Computed values

We ran r²SCAN+U on rhombohedral cobalt orthovanadate (Co3V2O8) (No. 166) and found that its unit-cell volume (hexagonal axes) is 430.2 Å³ and its number of atoms in the cell is 39.
When monoclinic potassium dichloroiodate(I) (KICl2) (No. 15) is calculated with r²SCAN+D4, the unit-cell volume (Z = 4) is 586.0 Å³.
We ran r2SCAN on YZrCo2Al (Imm2) and found that its unit-cell volume (Z = 2) is 169.6 Å³.
When cubic Zn2Si (No. 225) is calculated with PET-OMAD-S (machine-learned potential), the unit-cell volume is 196.7 Å³, the number of atoms in the cell is 12 and the volume per atom is 16.39 Å³.
We ran r2SCAN on monoclinic Fe2RhPt8 (No. 12) and found that its unit-cell volume (Z = 2) is 324.3 Å³.
We ran r2SCAN on orthorhombic Mg3AsN (No. 73) and found that its unit-cell volume (Z = 16) is 1413 Å³.
We ran r²SCAN+rVV10 on trigonal Sr8Ni11Rh (No. 164) and found that its unit-cell volume is 500.0 Å³ and its number of formula units Z is 1.
We ran r2SCAN on NiNb2N3 (P63/mcm) and found that its unit-cell volume is 243.6 Å³, its number of formula units Z is 4 and its volume per atom is 10.15 Å³.
We ran MS-PBEl on CaPt3B2 (P6/mmm) and found that its unit-cell volume (Z = 1) is 83.22 Å³.
We ran r²SCAN+rVV10 on orthorhombic Ga2MoO6 (No. 60) and found that its unit-cell volume is 363.6 Å³ and its number of formula units Z is 4.
When monoclinic PdSiS3 (No. 12) is calculated with r²SCAN+rVV10, the unit-cell volume (20 atoms) is 413.3 Å³.
We ran r2SCAN on LuRhAl (Pnma) and found that its unit-cell volume (Z = 4) is 218.5 Å³.
When hexagonal Ba2SnO3 (No. 173) is calculated with r2SCAN, the unit-cell volume is 251.5 Å³ and the number of atoms in the cell is 12.
When beta-tin Si (I41/amd) is calculated with rev-vdW-DF2, the unit-cell volume (4 atoms) is 61.96 Å³.
We ran SevenNet-l3i5 (machine-learned potential) on LuNbO4 (P-4m2) and found that its unit-cell volume (6 atoms) is 67.88 Å³ and its volume per atom is 11.31 Å³.
We ran GFN1-xTB (tight binding) on cubic platinum (Pt) (No. 225) and found that its unit-cell volume (4 atoms) is 69.27 Å³.
When cubic aluminum antimonide (AlSb) (No. 216) is calculated with MACE-MPA-0+D3(BJ) (machine-learned potential), the unit-cell volume (Z = 4) is 231.4 Å³ and the volume per atom is 28.93 Å³.
When CdZn4S2Se3 (Imm2) is calculated with Stillinger-Weber (force field), the unit-cell volume is 452.5 Å³, the number of formula units Z is 2 and the volume per atom is 22.62 Å³.
We ran PET-OMAD-S+D3(BJ) (machine-learned potential) on BaSeS (Cmcm) and found that its unit-cell volume is 328.3 Å³ and its number of formula units Z is 4.
We ran WC on Mg2PtPd (Fm-3m) and found that its unit-cell volume (Z = 4) is 248.5 Å³.
When tetragonal Rb7Mg3Os2Ta2O12F9 (No. 129) is calculated with r2SCAN, the unit-cell volume is 911.4 Å³ and the number of formula units Z is 2.
When rhombohedral magnesium cyanamide (MgCN2) (No. 166) is calculated with PBEsol, the unit-cell volume (hexagonal axes) is 85.70 Å³, the number of formula units Z is 3 and the volume per atom is 7.142 Å³.
When yellow-phase rubidium lead triiodide is calculated with r2SCAN, the unit-cell volume is 886.2 Å³ and the number of atoms in the cell is 20.
We ran r2SCAN on monoclinic Ti6Ga5Al (No. 12) and found that its unit-cell volume (Z = 2) is 372.5 Å³.
When orthorhombic HfZr2GeO8 (No. 38) is calculated with PET-OMat-S+D3(BJ) (machine-learned potential), the unit-cell volume is 265.3 Å³ and the number of atoms in the cell is 24.
We ran LDA on monoclinic C14H24Si2 (No. 12) and found that its unit-cell volume (Z = 2) is 701.9 Å³ and its volume per atom is 8.774 Å³.
When monoclinic ScGaHfSe4 (No. 11) is calculated with r²SCAN+rVV10, the unit-cell volume is 340.9 Å³ and the number of formula units Z is 2.
We ran r²SCAN+U on La2Cu2O5 (P2/c) and found that its unit-cell volume (Z = 2) is 236.7 Å³.
When In2Al (P4/mmm) is calculated with SCAN, the unit-cell volume (3 atoms) is 70.75 Å³.
When PtSiS (Pca21) is calculated with PBEsol, the unit-cell volume (Z = 4) is 191.9 Å³.
When tetragonal LiLaSb2O7 (No. 119) is calculated with PBEsol, the unit-cell volume is 301.1 Å³, the number of formula units Z is 2 and the volume per atom is 13.69 Å³.
When trigonal RbBiAl2O6 (No. 149) is calculated with r²SCAN+rVV10, the unit-cell volume is 156.7 Å³, the number of atoms in the cell is 10 and the volume per atom is 15.67 Å³.